Calculated properties

Calculations on SnFeMn2 (110) (F-43m, cubic) (thickness t = 4.2 Å) with r2SCAN yield a magnetic moment of 2.78 μB per atom.

Calculations on Si→Sn substitution at the NiSi(001)/Si(001) junction interface (areal density 1.12 × 10¹⁴ cm⁻²) with r2SCAN (remark: the contact is strongly strained; an idealized interface; this method failed its lab check) yield a segregation energy (from the interior of Si) of -0.68 eV, a segregation energy (from the interior of NiSi) of -1.19 eV and a partition energy (inside NiSi less inside Si) of 0.51 eV.

Calculations on RuOF2 (C2/c, monoclinic) with HSE06 yield a calculated band gap of 1.97 eV.

With r2SCAN+rVV10, we obtain for VTeCl3OF4 (Cm, monoclinic) a shear modulus of 10 GPa and a Young's modulus of 26 GPa.